PBEsol gives Hg3S2Se (space group R3m) a lowest optical phonon at the zone centre (negative if imaginary) of 20.69 cm⁻¹.
HSEsol gives Ti4WRu3 (space group P4/mmm) a lowest optical phonon at the zone centre (negative if imaginary) of 83.52 cm⁻¹.
HSE06+D3 predicts that SiCl3 (space group R-3) has a lowest optical phonon at the zone centre (negative if imaginary) of 25.29 cm⁻¹.
SevenNet-l3i5 (machine-learned potential) predicts that Mo2CuC (space group P63/mmc) has a lowest optical phonon at the zone centre (negative if imaginary) of 56.23 cm⁻¹.
PET-OMat-S (machine-learned potential) gives Ba2SrWO6 (space group Fm-3m) (on the lattice of Ba2CaWO6) a lowest optical phonon at the zone centre (negative if imaginary) of -145.6 cm⁻¹.
PBEsol predicts that PdCd2 (space group P-3m1) has a lowest optical phonon at the zone centre (negative if imaginary) of 63.49 cm⁻¹.
PBEsol gives RhNiCuAl3 (space group P4mm) a lowest optical phonon at the zone centre (negative if imaginary) of 121.9 cm⁻¹.
optPBE-vdW predicts that CaAl2C2 (space group P-3m1) has a lowest optical phonon at the zone centre (negative if imaginary) of 194.6 cm⁻¹.